Computed values

Task: estimate the r²SCAN result for Sc2TaCo5B2 (P4/mbm).
Answer: average Bader charge of Sc 1.57 e, average Bader charge of Ta 0.98 e, average Bader charge of Co -0.58 e and average Bader charge of B -0.61 e

Task: estimate the PET-MAD-S 1.6 (machine-learned potential) result for Ga7P2As3Sb2 (R3m).
Answer: wavenumber of the lowest-lying optical phonon at the Brillouin zone centre (negative if imaginary) 32.93 cm-1

Task: estimate the GGA-PBEsol result for RhC6N6H3 (P-31m).
Answer: direction-averaged hole mass mh (harmonic mean) 2.729 mₑ

Q: What does rVV10 give for Hf2SnS2Se4 (P3m1) (-3% equibiaxial strain in (0001))?
A: The wavenumber of the lowest-lying optical phonon at the Brillouin zone centre (negative if imaginary) is 17.67 cm-1.

Task: estimate the OFR2 result for YCuS2 (P3m1).
Answer: me* 0.83 mₑ

Task: estimate the AM05 result for VNbTaO6 (P42nm) (treated as non-magnetic) (remark: doubtful: it includes the strain energy of another functional's geometry).
Answer: energy relative to the ferromagnetically initialized configuration 151.3 meV per V atom

Task: estimate the r²SCAN result for Ru2Si (C2/m).
Answer: electronic DOS in a window of about ±0.4 eV centered on the Fermi energy 0.633 states/eV per atom

Task: estimate the r²SCAN result for the (110) facet of Cu2BS3 (Cmc21).
Answer: work function 5.93 eV

Q: What does r²SCAN+rVV10 give for a-Si0.76Zr0.24O1.33N0.44 (remark: a learned potential made the glass)?
A: The cv (harmonic, 100 K) is 0.207 J/g·K, the cv (harmonic, 150 K) is 0.334 J/g·K, the cv (harmonic, 200 K) is 0.441 J/g·K, the cv (harmonic, 250 K) is 0.531 J/g·K, the cv (harmonic, 300 K) is 0.604 J/g·K and the cv (harmonic, 400 K) is 0.714 J/g·K.

Q: What does HSE give for Mg on Si's site next to Sn on Si's site in alpha-quartz SiO2 (P3221) (remark: the host may rearrange around Mg_Si–Sn_Si(0); the host may rearrange around Mg_Si(0))?
A: The binding energy (energy cost of separating the pair) for neutral defects is 1.44 eV.

Task: estimate the r²SCAN + SOC result for Pd9PtAu2 (P4/mmm).
Answer: spin-only saturation magnetization μ₀M_s 0.20 T

Q: What does r²SCAN give for RbTlCO3 (C2/m)?
A: The Vzz(C) is 2.96 ×10²¹ V/m² and the quadrupole asymmetry parameter for carbon is 0.26.

Q: What does GGA-PBEsol give for a (100)-oriented film of HfPt2Cu (approximately 8 Å in thickness, {110}-oriented with respect to the parent tetragonal axes)?
A: The electronic DOS in a window of about ±0.2 eV centered on the Fermi energy is 0.848 states/eV per atom.

Task: estimate the SevenNet-0 (machine-learned potential) result for PtCoNi (P3m1).
Answer: mean atomic volume 12.8 Å3/atom

Task: estimate the r²SCAN+rVV10 result for C16H8S4Se4 (P-1).
Answer: effective hole mass at 4 degrees from the direction perpendicular to the a–c plane 2.7 mₑ, mh at 13° to [001] 5.9 mₑ and mh* (15° from a*) 7.8 mₑ

Task: estimate the HSE06+D3(BJ) result for C10H24P2O4 (C2/m).
Answer: theoretical smallest direct gap 5.051 eV

Q: What does r²SCAN+rVV10 give for a film of ErAs(100) on Mo3Si(110)?
A: The W_sep is 2.63 J/m^2, the shortest interatomic distance across the interface is 2.46 Å and the Φ(ErAs) − Φ(Mo3Si) is 0.152 eV.

Q: What does PBEsol+DMFT give for the (010) facet of MgZrNi2 (Amm2) (5.0 Å thick film)?
A: The long-time d-shell moment in the paramagnet (maximum over sites) is 0.107 μB, the highest instantaneous on-site magnetic moment of the d electrons is 1.015 μB and the quasiparticle mass enhancement 1/Z is 1.220.

Q: What does r²SCAN+rVV10 with HSE06 band edges give for a missing Zn atom in HgZn2Se3 (Cc) (Wyckoff site 4a, x = 0.0, y = 0.25, z = 0.51)?
A: The transition level (2+/0) above Ev is 0.12 eV, the transition level (2+/0) below Ec is 1.31 eV, the transition level (0/2-) above Ev is 0.40 eV and the transition level (0/2-) below Ec is 1.03 eV.

Task: estimate the r²SCAN result for Pu2Pd2In (P4/mbm).
Answer: Pu-projected ⟨ωph⟩ 73 cm-1, Pd-projected ⟨ωph⟩ 97 cm-1 and In-projected ⟨ωph⟩ 91 cm-1

Task: estimate the PET-OMat-S (machine-learned potential) result for Ba3Y2S6 (I4/mmm).
Answer: formation enthalpy -2.05 eV/atom

Task: estimate the r²SCAN result for La2MgZn3 (P-3m1).
Answer: ρλ along the worst axis 27.5 ×10⁻¹⁶ Ω m²

Q: What does Boltzmann equation in PBEsol give for OsSbSe (P21/c) (temperature: 300)?
A: The average lattice thermal conductivity at 300 K from the Boltzmann transport equation (PBEsol) is 22.38 W/mK, the lattice thermal conductivity along the least conductive direction at 300 K (BTE, PBEsol) is 20.68 W/mK, the lattice thermal conductivity anisotropy κ_max/κ_min at 300 K (PBEsol, BTE) is 1.21, the phonon ⟨Γ/ω⟩ at 300 K (PBEsol, BTE) is 0.25 % and the interband tunnelling share of κ_lat at 300 K (Boltzmann equation, PBEsol functional) is 0.44 %.

Task: estimate the r²SCAN+rVV10 result for MgSnSb2 (I-42d).
Answer: mh (∥ ab) 0.42 mₑ and mh* along c 0.34 mₑ